According to r2SCAN + spin-orbit coupling, Rb3KMg2Sn2 (Pm) has a spin splitting of the valence band of 0.00 meV, a spin-splitting energy ΔE (CB) of 7 meV and a CB spin-splitting coefficient α of 0.25 eV Å.

According to r2SCAN + spin-orbit coupling, C8H8INO4S (P-1) has a spin splitting of the valence band of 0.00 meV, a spin-splitting parameter α of the valence band of 0.00 eV Å, a spin-splitting energy ΔE (CB) of 0.00 meV and a CB spin-splitting coefficient α of 0.00 eV Å.

At the r2SCAN + spin-orbit coupling level, C11H13BrO (P21) shows a spin splitting of the valence band of 2 meV and a spin-splitting energy ΔE (CB) of 1 meV.

According to r2SCAN + spin-orbit coupling, RbNbOI$_{4}$ (No. 5) has a spin splitting of the valence band of 59 meV, a spin-splitting parameter α of the valence band of 0.71 eV Å, a spin-splitting energy ΔE (CB) of 11 meV and a CB spin-splitting coefficient α of 0.10 eV Å.